Simulation summary

r2SCAN run on (NH4)2AlB5O10·4H2O [C2221] finished: Al quadrupolar coupling magnitude = 3.04 MHz, highest zero-field quadrupole resonance frequency of the Al nuclei = 0.808 MHz
r2SCAN run on Sc4GeCSb [Cmcm] finished: Sc 3d projected DOS at the Fermi level (states/eV per Sc atom) = 1.08, Ge 4s projected DOS at the Fermi level (states/eV per Ge atom) = 0.008, Ge 4p projected DOS at the Fermi level (states/eV per Ge atom) = 0.090, C 2p projected DOS at the Fermi level (states/eV per C atom) = 0.049, Sb 5s projected DOS at the Fermi level (states/eV per Sb atom) = 0.007, Sb 5p projected DOS at the Fermi level (states/eV per Sb atom) = 0.048
r2SCAN run on cubic LiTiAl6 intermetallic [No. 225], spin-orbit: if heavy finished: logarithmically averaged phonon energy ħω_log = 25.3 meV, r2SCAN λ⟨ω²⟩ with spin-orbit correction where applied = 240 meV²
r2SCAN run on La2MgAl [P4/mmm] finished: ħω_p (intraband, unscreened) = 2.78 eV, minimum principal-axis bare plasma energy ħω_p,min = 2.50 eV, lowest plasmon energy = 11.39 eV, −Re(ε)/Im(ε) at a wavelength of 633 nm = 0.11, solar absorptance of an opaque sample = 39 %, visible transmittance T_vis at a film thickness of 10 nm = 22 %
r2SCAN run on K2MgRh2O6 [R-3] finished: Rh 4d projected DOS at the Fermi level (states/eV per Rh atom) = 1.30, O 2p projected DOS at the Fermi level (states/eV per O atom) = 0.30
HSE06 run on CaLa2SnN [P4/mmm] finished: lowest optical-branch frequency at the BZ center (negative for an imaginary mode) = 88.63 cm^-1
HSE06+SOC run on tetragonal magnesium mercury cadmium selenide MgHgCd2Se4 [No. 121] finished: intrinsic conductivity normalised by the relaxation time τ at 900 K = 0.00050 ×10¹⁸ per Ω m s
PBEsol run on Na2Sc2S3Te [C2], on the lattice of Na2Al2S3Te finished: average nearest-neighbor distance = 2.488 angstrom, average Sc-site bond length (3 nearest neighbors) = 2.384 angstrom
PBEsol run on InGaAl2P2Sb2 [P2] finished: ΔH_f = -0.19 eV atom⁻¹
r2SCAN run on tetragonal barium manganese germanide BaMn2Ge2 [No. 139] finished: shear modulus = 46.3 GPa, Young modulus = 109 GPa, Poisson coefficient = 0.18, crystal density = 5.94 g/cc, bulk modulus −V(∂P/∂V) = 57.1 GPa, universal elastic anisotropy (A_U) = 0.30
r2SCAN run on rhombohedral hafnium vanadium carbide HfV3C4 [No. 166] finished: mean density of states in a window of roughly ±0.2 eV centred on E_F = 0.473 states/eV per atom
r2SCAN+rVV10 run on triclinic ScZn2SbS3O3 [No. 1] finished: harmonic mean of the directional hole effective masses = 1.365 m_e
r2SCAN with HSE06 band edges run on chalcopyrite In0.5Ga0.5P [No. 122], Mg-on-Ga substitution finished: transition level ε(-/0) measured from the VBM = 0.04 eV, transition level ε(-/0) measured down from the CBM = 1.93 eV
r2SCAN+rVV10 run on Cmcm Sr3Sn2O7(100) on P3121 Te(10-10) finished: ideal work of separation (W_sep) = 0.42 J m-2, shortest distance across the interface = 2.23 angstrom, dipole-induced potential shift at the interface = -1.55 eV
SevenNet-0 (machine-learned potential) run on orthorhombic Cs4SrCaMg2Bi4 [No. 40] (remark: doubtful: it relaxed to a cell whose proportions differ from the given one's by over 8%) finished: transverse elastic wave velocity in the polycrystal = 1.276 km s⁻¹, Θ_D (elastic) = 119.8 K
r2SCAN+rVV10 run on monoclinic C14H4O6 [No. 14] finished: average QTAIM charge of C = 0.46 e, average QTAIM charge of H = 0.15 e, average QTAIM charge of O = -1.17 e
SCAN+rVV10 run on tetragonal titanium silicide Ti2Si(100) surface [No. 140], 15.2 Å slab finished: theoretical band gap = 0.00 eV
r2SCAN run on tetragonal Sr2CaBN3 [No. 123] finished: ΔH_f = -1.15 eV atom⁻¹
r2SCAN run on hexagonal Ca3PtIn3Sn2 intermetallic [No. 189] finished: color coordinate L* = 82, CIELAB a* (+ red, − green) = -4, CIELAB b* (+ yellow, − blue) = 8, chroma (C*_ab) = 9
r2SCAN run on Ir4Pd4Ge [I4/mmm] finished: ΔH_f = 0.10 eV atom⁻¹
r2SCAN with HSE06 band edges run on Pb5ZrTi4O15 [Cmm2], N on O's site, site 8f at 0.25 0.35 0.35 finished: emission bandwidth at 300 K for electron capture by a center of charge 0 = 0.58 eV
r2SCAN+rVV10 run on monoclinic In2GeI8 [No. 12] finished: electron effective mass m* = 0.49 m_e
r2SCAN+U run on orthorhombic FeAsO3 [No. 62] finished: maximal altermagnetic spin-splitting energy = 0.19 eV, average AM spin splitting = 0.028 eV, energy of the lowest non-altermagnetic order relative to the lowest altermagnetic order = 14.0 meV per magnetic atom
PBEsol+DMFT at 600 K with J = 0.7 eV run on monoclinic manganese vanadium nitride MnV5N3 [No. 8], j: 0.7, double counting: following, bands: pbesol, kelvin: 600 finished: DMFT magnetic-ion character of the band-edge states (lesser of the two edge values, 0 if there is no gap or a broad band defines it) = 0.00 %
r2SCAN, Reuss's bound at 300 K run on triclinic potassium lithium titanium oxide KLi3TiO4 [No. 2] finished: r2SCAN Reuss-averaged bulk modulus at 300 K = 60.5 GPa
r2SCAN run on hexagonal Hf4AlAsN2 [No. 187] finished: As quadrupolar coupling magnitude = 16.6 MHz, highest zero-field quadrupole resonance frequency of the As nuclei = 8.31 MHz, nitrogen electric field gradient (V_zz) = -0.33 ×10²¹ V/m², EFG asymmetry (N) = 0.00, N quadrupolar coupling magnitude = 0.166 MHz, highest zero-field quadrupole resonance frequency of the N nuclei = 0.124 MHz
r2SCAN run on monoclinic nickel ruthenium selenide NiRuSe4 [No. 14] finished: stiffness matrix element C46 = 2.9 GPa
r2SCAN run on RbNaTiO3 [C2/c], at 600 K finished: cutoff frequency for 50% of the phonon heat transport in 100 nm grains = 110 cm^-1, cutoff frequency for 90% of the phonon heat transport in 100 nm grains = 522 cm^-1
r2SCAN+SOC run on orthorhombic lithium lanthanum copper oxide LiLa4CuO8 [No. 65] (remark: The undoped crystal's own electrons and holes change the coefficient by 10 μV/K or more up to 10¹⁹ per cm³ at 900 K, and the second set's often at heavier doping and lower temperature too. Those values hang on the gap, and on giving electrons and holes the same relaxation time. r2SCAN usually makes a gap too narrow. HSE06 gives these bands a gap of 2.64 eV) finished: intrinsic carrier concentration at 600 K = 1.2e+16 cm⁻³, intrinsic carrier concentration at 900 K = 7.8e+17 cm⁻³
r2SCAN+U run on monoclinic bismuth zinc nickel oxide Bi16ZnNi7O48 [No. 12] finished: crystal density = 8.38 g/cc, energy relative to competing phases = 17 meV atom⁻¹, N(E_F) = 0.02 per eV per atom
r2SCAN run on rhombohedral scandium gallium sulfide Sc4GaS3(01-15) surface [No. 166] finished: work function φ = 2.93 eV
r2SCAN+rVV10 run on tetragonal lanthanum cobalt boride LaCoB [No. 129] finished: ⟨V_Bader⟩(La) = 29.4 Å3, ⟨V_Bader⟩(Co) = 11.0 Å3, ⟨V_Bader⟩(B) = 12.9 Å3